First-principles data

compound  space group  functional  result
CdGa2SnAs4  I-42m  r2SCAN+rVV10  volume of the unit cell 401.8 Å³; number of atoms in the cell 16
NiAl3  P63/mmc  DFT (r2SCAN)  volume of the unit cell 113.0 Å³; number of atoms in the cell 8
TlTaS3  P63mc  hybrid DFT (HSE06)  volume of the unit cell 258.8 Å³; number of formula units Z 2
MnCoGe2  P21/m  DFT (r2SCAN)  volume of the unit cell 241.8 Å³; number of formula units Z 4; volume per atom 15.11 Å³
Fe4AsTe3  P-43m  DFT (r2SCAN)  volume of the unit cell (8 atoms) 209.0 Å³; volume per atom 26.13 Å³
KYbSiS4  P21  DFT (r2SCAN)  volume of the unit cell 345.2 Å³; number of atoms in the cell 14; volume per atom 24.66 Å³
B1 cesium hydride  -  revPBE+D3(BJ)  volume of the unit cell (8 atoms) 268.3 Å³; volume per atom 33.54 Å³
AuCu2Ag  Pmmm  DFT (r2SCAN)  volume of the unit cell (Z = 1) 57.85 Å³
LiBe2AlO4  P3m1  DFT (r2SCAN)  volume of the unit cell 59.52 Å³; number of atoms in the cell 8
Cu2GaAlO4  Pnnm  PET-OMAD-S (machine-learned potential)  volume of the unit cell 166.7 Å³; number of formula units Z 2
Rb2SnHg2Te4  C2/m  PET-OMAD-S (machine-learned potential)  volume of the unit cell 629.6 Å³; number of formula units Z 2
V11Cr  Cmmm  DFT-PBEsol  volume of the unit cell (Z = 2) 306.5 Å³